DFT results

compound & space group & case & theory & remark & donor energy level below the bottom of the conduction band [eV] & deepest defect level measured from the nearest band edge [eV] \\
\hline
Cd2ZnTe3 & #9 & Bi_Cd & r2SCAN+rVV10, against HSE06's band edges & - & 0.39 & 0.39 \\
SnTaO3 & #5 & C_i & a hydrogen-like model (on r2SCAN's band mass) & a hydrogen-like estimate & 0.00 & 0.02 \\